Rb2GeTeO6 (P-31c) was studied in r2SCAN+rVV10, where its G-modulus equals 43 GPa and its modulus of elasticity equals 109 GPa.

Within LDA+SOC, Au (Fm3̄m) is found to have a DOS within ~0.2 eV of E_F of 0.308 states/eV per atom, a mean magnitude of the group velocity on the Fermi surface of 12.49 10⁵ m/s, an orientationally averaged unscreened plasma frequency of 8.614 eV and a directionally averaged resistivity–mean free path product of 8.361 10⁻¹⁶ Ω m². In the lab, it shows a plasma energy of 9.03 eV.

Within Boltzmann equation in r2SCAN, LiBeAs (P4/nmm) (temperature: 300) is found to have a r²SCAN-calculated mean κ_ph at room temperature of 8.6 W/m·K, a lowest principal lattice thermal conductivity at room temperature from the phonon Boltzmann equation with r2SCAN force constants of 4.74 W/m·K, a lattice thermal conductivity anisotropy ratio κ_max/κ_min at room temperature (BTE, r2SCAN) of 2.21, a mean ratio of phonon line width to phonon frequency at room temperature (DFT-BTE, r2SCAN) of 3.0 % and an off-diagonal fraction κ_OD/κ_L at room temperature (BTE, r2SCAN) of 2 %.

AuInS₂ (R3̄m) was studied in hybrid DFT (HSE06), where its calculated direct gap E_g^dir equals 2.11 eV.

HfWC₂ (P3̄m1) was studied in DFT-PBEsol, where its electrical resistivity at 300 K equals 55.9 μΩ cm.

Within DFT-PBE, FeAg (P4/mmm) is found to have a DOS within ~0.4 eV of E_F of 0.881 states/eV per atom, a spin polarization P close to the Fermi level of -66.00 % and a maximum spin magnetic moment on a single atom of 2.807 Bohr magnetons.

LuBe₅ (P6/mmm) was studied in DFT-PBEsol, where its logarithmic average phonon frequency ω_log equals 30.1 meV, its clean-limit London penetration depth equals 45 nm, its ξ_0 (clean limit) equals 2442 nm and its twice the first moment of the Eliashberg function α²F(ω) equals 787 meV².

Within DFT (r2SCAN), Li₃CrH₂O₂ (I4/mmm) is found to have a crystal density of 2.85 g/cm³, an energy relative to competing phases of 13 meV/atom and a cohesion energy of 3.78 eV/atom.

pharmacolite (CaHAsO₄·2H₂O) was studied in r2SCAN+rVV10, at 0 K, by one route, where its spontaneous polarization P_s equals 26.7 μC/cm2.

Al₃InP₂As₂/SiGe₆Sn (cation first, ε = −0.8% in SiGe₆Sn) was studied in r2SCAN (remark: positive if it keeps its carrier in the second material), where its VBO equals 1.33 eV.

Within DFT (r2SCAN), LuO(OH) (P2₁/m) is found to have a static k value of 18.1.

Ra₂LuSbO₆ (Fm3̄m) was studied in hybrid DFT (HSE06), where its calculated energy band gap equals 5.00 eV.